First-principles data

Crystal  Symmetry  Functional  Wavelength of the reflectance dip [nm]  R$_{min}$ at the reflectivity dip [%]
Hf$_{2}$Rh$_{2}$Sn  P4/mbm, No. 127  DFT-r2SCAN  450  48
NNi$_{2}$RhZn  P4/mmm, No. 123  DFT-r2SCAN  420  27